Simulation summary

magnesium germanium diphosphide (P4̄m2) / DFT (r2SCAN) / total (electronic + ionic) dielectric constant 11.2
CsRbHfCl6 (F-43m) / r²SCAN+D3(BJ)-ATM / total (electronic + ionic) dielectric constant 6.4
RbO₂Cl (Cmcm), +1.8% [001]/[100] shear strain / DFT (r2SCAN) / total (electronic + ionic) dielectric constant 5.6
Be3HgTe4 (P-43m) / DFT (LDA) (remark: doubtful) / total (electronic + ionic) dielectric constant 11.2